First-principles data

DFT-PBEsol run on chromium metal (space group Im3̄m) finished: unit cell volume = 22.37 Å³, number of atoms in the cell = 2
DFT (LDA) run on Y₂TeSeF₂ (space group C2/m) finished: unit cell volume (Z = 4) = 512.4 Å³
DFT-r2SCAN run on Ti3GeO8 (space group P2/m) finished: unit cell volume = 121.7 Å³, number of formula units Z = 1
EAM (force field) run on TaAu₃ intermetallic (space group Fm3̄m) finished: unit cell volume = 287.9 Å³, number of atoms in the cell = 16
DFT-r2SCAN run on B₃As₂Sb (space group P3m1) finished: unit cell volume = 91.18 Å³, number of atoms in the cell = 6
DFT-r2SCAN run on Zr₃Ni₅Pt₄ intermetallic (space group C2/m) finished: unit cell volume = 348.5 Å³, number of atoms in the cell = 24, volume per atom = 14.52 Å³
DFT-PBE run on TiAg intermetallic (space group P6̄m2) finished: unit cell volume = 34.60 Å³, number of formula units Z = 1, volume per atom = 17.30 Å³
revTPSS run on InSn intermetallic (space group C2/m) finished: unit cell volume (Z = 2) = 103.4 Å³, volume per atom = 25.85 Å³
r²SCAN+rVV10 run on Bi₄TeS₅ (space group C2/m) finished: unit cell volume = 591.8 Å³, number of formula units Z = 2
DFT-r2SCAN run on Hf₂TiN₃ (hafnium titanium nitride) (space group P3̄m1) finished: unit cell volume (6 atoms) = 65.64 Å³
SevenNet-0 (machine-learned potential) run on Al₈Te₃Se₂S₃ (space group P4mm) (remark: doubtful: it relaxed to a cell whose proportions differ from the given one's by over 8%) finished: unit cell volume = 419.3 Å³, number of formula units Z = 1
HSE12s run on La4PS3 (space group I4/mmm) finished: unit cell volume = 412.6 Å³, number of atoms in the cell = 16